Simulation summary

## FeNiAs (space group P-62m), spins up-up-down
GGA-PBEsol results
density of states within about 0.2 eV of the Fermi level: 0.785 states/eV per atom
spin polarisation near the Fermi level: -18.00 %
largest spin moment on one atom: 1.999 μB
energy relative to the parallel start: 23.17 meV per Fe atom

## CrVS4 (space group C2)
r²SCAN+rVV10 results
nearest neighbours (V–S): 2.21 Å
nearest neighbours (Cr–S): 2.35 Å

## Hf2TeS6 (space group No. 12), electrons
HSE06 with spin–orbit coupling results
Seebeck coefficient at 900 K (doping 1e+18 per cm³): -643 μV/K
Seebeck coefficient at 900 K (doping 1e+19 per cm³): -446 μV/K
Seebeck coefficient at 900 K (doping 1e+20 per cm³): -253 μV/K
Seebeck coefficient at 900 K (doping 1e+21 per cm³): -116 μV/K

## BaCa2F (space group No. 227)
r²SCAN+rVV10 results
energy of formation: -1.53 eV/atom

## UCl3F (space group C2/m)
r²SCAN+rVV10 results
computed least direct gap: 0.87 eV
computed band gap with spin-orbit coupling: 0.71 eV

## WMo2Se2S4 (space group No. 187)
r²SCAN+rVV10 results
field gradient Vzz (Se): -6.94 ×10²¹ V/m²
field gradient's asymmetry (Se): 0.00

## Ba3Ga3N5 (space group No. 15)
HSE results
computed least direct gap: 2.59 eV

## Tl2Ce2MnSe6 (space group No. 12)
r²SCAN+rVV10 results
site moments (Ce): 0.19 μB
site moments (Mn): 4.36 μB

## CeYBiO2 (space group No. 107)
HSE results
sizes of the largest moments within atomic spheres (Ce): 0.89 μB

## Ti3AlC4 (space group No. 221), dilute Sb solute
r²SCAN results
remark: it replaces Al; with a chemical potential of -0.39 eV for the replaced atom
heat of solution from its element: 1.85 eV

## Mn4RhS8 (space group No. 12)
r²SCAN results
rms displacement at 298 K (Mn, a): 0.093 Å
rms displacement at 298 K (Mn, b): 0.080 Å
rms displacement at 298 K (Mn, c): 0.086 Å
rms displacement at 298 K (Rh, a): 0.073 Å
rms displacement at 298 K (Rh, b): 0.073 Å
rms displacement at 298 K (Rh, c): 0.074 Å

## Ce2Se2BrCl (space group No. 115), +1% [001] uniaxial strain
PBEsol+SOC results
density of states within about 0.2 eV of the Fermi level: 2.765 states/eV per atom
largest spin moment on one atom: 0.869 μB
largest orbital moment on one atom, in size: 1.069 μB

## barium cuprate (space group No. 63)
r²SCAN+U results
largest atomic moment: 0.55 μB
magnetisation: 0.00 T
lead of parallel spins over the best other order: -164 meV per magnetic atom

## D022 VNi3, (001) slab, outermost layer 2 Ni, subsurface VNi and, on the other side, outermost layer VNi, subsurface 2 Ni
r²SCAN results
mean surface energy: 2.88 J/m²
mean tensile surface stress averaged over directions: 2.5 N/m

## Na4TlBr5 (space group No. 71)
r²SCAN+rVV10 results
electron density of states mass: 1.9 m_e
effective density of conduction states at 300 K: 6.4e+19 per cm³
distance to the next conduction band: 0.76 eV
hole mass: 0.66 m_e
hole density of states mass: 4.1 m_e
effective density of valence states at 300 K: 2.1e+20 per cm³

## ZnNi5Se8 (space group No. 216)
r²SCAN results
plasma frequency: 2.30 eV
rms Fermi velocity: 2.91 ×10⁵ m/s
resistivity times mean free path: 29.8 ×10⁻¹⁶ Ω m²
spin polarisation of current: 86 %